Computed values

At the r²SCAN+rVV10 level, amorphous Ge49Si8Te29Se14 (remark: a learned potential made the glass) shows a density of 5.054 g/cm³, a Young's modulus of 36.929 GPa, a mean coordination of 3.160, a mean bond length of 2.552 Å and a formation energy of 0.021 eV/atom.
At the r²SCAN+rVV10 level, amorphous Te-Ge-Si (12 at.% Ge and 8 at.% Si, balance Te) (remark: a learned potential made the glass) shows a density of 5.32 g/cm³.
At the r2SCAN level, Ba7Sr8NbO16 (R-3m) shows a density of 5.67 g/cm³, an energy above competing phases of 121 meV/atom and a cohesive energy of 5.25 eV/atom.
According to r²SCAN+rVV10, HgGaSbTe (R3m) has a density of 6.88 g/cm³ and a cohesive energy of 2.45 eV/atom.